DFT (PBE) gives Al2GaSb3 [No. 156] a volume of the unit cell of 182.1 Å³ and a number of atoms in the cell of 6.
MACE-MPA-0 (machine-learned potential) predicts that stannite CdCu2Se4Sn has a volume of the unit cell of 406.0 Å³ and a number of formula units Z of 2.
DFT (r2SCAN) gives Cu2PdSe3 [No. 12] a volume of the unit cell of 463.2 Å³ and a number of formula units Z of 4.
SOGGA11 predicts that BeSSeTeZn2 [No. 8] has a volume of the unit cell of 522.8 Å³, a number of formula units Z of 4 and a volume per atom of 21.78 Å³.
DFT (PBE) gives AgAl2Ni [No. 187] a volume of the unit cell of 59.07 Å³ and a number of formula units Z of 1.
DFT (PBEsol) predicts that AgPd [No. 6] has a volume of the unit cell (Z = 3) of 92.86 Å³ and a volume per atom of 15.48 Å³.
GFN1-xTB (tight binding) predicts that C2Si3 [No. 12] has a volume of the unit cell (20 atoms) of 261.3 Å³ and a volume per atom of 13.07 Å³.
DFT (PBEsol) predicts that AlN2Sc [No. 166] has a volume of the unit cell (hexagonal axes) of 116.7 Å³, a number of formula units Z of 3 and a volume per atom of 9.722 Å³.
DFT (PBEsol) gives AuGaTe2 [I-42d] a volume of the unit cell of 472.6 Å³ and a number of atoms in the cell of 16.
SevenNet-l3i5 (machine-learned potential) gives Cs2ScSe4Y [No. 164] a volume of the unit cell of 252.1 Å³ and a number of atoms in the cell of 8.
DFT-LDA predicts that Ca3Ni8Y [No. 160] has a volume of the unit cell (hexagonal axes, Z = 3) of 507.2 Å³.
DFT (PBEsol) predicts that ZrV2C3 [Immm] has a volume of the unit cell (Z = 2) of 121.0 Å³.
Stillinger-Weber (force field) predicts that Cd6S5Se [No. 157] has a volume of the unit cell (12 atoms) of 303.5 Å³ and a volume per atom of 25.29 Å³.
DFT (r2SCAN) predicts that G-phase Al12Mn has a volume of the unit cell of 414.7 Å³ and a number of atoms in the cell of 26.
DFT (r2SCAN) gives As3Ni4Si [No. 187] a volume of the unit cell (8 atoms) of 109.2 Å³.
DFT (PBEsol) gives FrInCu2S2 [C2/m] a volume of the unit cell (Z = 2) of 349.2 Å³ and a volume per atom of 29.10 Å³.
r²SCAN+rVV10 predicts that AlBaGaSe4 [No. 125] has a volume of the unit cell of 400.1 Å³ and a number of formula units Z of 2.
r²SCAN+rVV10 predicts that SeTa [No. 1] has a volume of the unit cell (80 atoms) of 1639 Å³.
hybrid DFT (HSE06) predicts that CuNa4O2RbSe [No. 123] has a volume of the unit cell of 198.2 Å³ and a number of formula units Z of 1.
MACE-MPA-0 (machine-learned potential) gives AlCr4CuS8 [No. 216] a volume of the unit cell (Z = 4) of 986.4 Å³.
r²SCAN+rVV10 predicts that Cs2CuHS2 [No. 12] has a volume of the unit cell (Z = 4) of 747.1 Å³.
PET-OMATPES (a learned potential that was trained on r²SCAN), at its own relaxed structure and not DFT's gives YCu2 [Imma] a volume of the unit cell (12 atoms) of 211.6 Å³ and a volume per atom of 17.63 Å³.
DFT (r2SCAN) gives AuCuSiTe3 [No. 8] a volume of the unit cell of 665.5 Å³ and a number of formula units Z of 4.
r²SCAN+D3(BJ) gives PtSSe [No. 156] a volume of the unit cell (Z = 1) of 58.93 Å³.
r²SCAN+rVV10 gives Cs2S [No. 225] a volume of the unit cell of 525.7 Å³ and a number of formula units Z of 4.
DFT (r2SCAN) gives Ba2SrCa [P4mm] a volume of the unit cell (4 atoms) of 228.5 Å³.
r²SCAN+rVV10 predicts that MgNa2Te6Zr2 [No. 12] has a volume of the unit cell (22 atoms) of 671.0 Å³ and a volume per atom of 30.50 Å³.
PBE+U gives melilite-type Eu2MgO7Si2 a volume of the unit cell (Z = 2) of 342.7 Å³.
DFT (r2SCAN) gives Ca5GePd2 [No. 46] a volume of the unit cell of 857.0 Å³, a number of atoms in the cell of 32 and a volume per atom of 26.78 Å³.
r²SCAN+rVV10 predicts that Sc3Sb2Te [Immm] has a volume of the unit cell (Z = 2) of 301.9 Å³ and a volume per atom of 25.16 Å³.
r²SCAN+U gives Ruddlesden-Popper FeO4Sr2 a volume of the unit cell of 184.8 Å³ and a number of formula units Z of 2.
DFT-LDA predicts that AlCNSi [No. 156] has a volume of the unit cell of 41.03 Å³ and a number of formula units Z of 1.